DFT results

crystal & space group & case & functional & result \\
\hline
AlGa$_{2}$AsO$_{7}$ & Cm, #8 & lattice fixed to that of AlGa$_{2}$PO$_{7}$ & HSE06+BSE & ground-state direct-exciton binding energy 0.660 eV; refractive index n at 589 nm with electron-hole interaction 1.834 \\
C5N4 & R3c & +3% biaxial strain in the (11-20) plane, other dimensions held & HSE06+BSE & ground-state direct-exciton binding energy 3.483 eV; excitation energy of the lowest-lying bright excitonic state 5.401 eV; onset of the high-absorption region (α ≥ 10/μm) 5.286 eV; spectral reflectance at 589 nm 5.789 %; n at 589 nm 1.634 \\
C3H6CrN2O6 & P21/m & - & G0W0+BSE & ground-state direct-exciton binding energy 2.775 eV \\
delafossite AgAlO$_{2}$ & R$\bar{3}$m, #166 & at 6 GPa & HSE06+BSE & ground-state direct-exciton binding energy 0.423 eV; excitation energy of the lowest-lying bright excitonic state 3.872 eV; refractive index n at 589 nm with electron-hole interaction 2.472 \\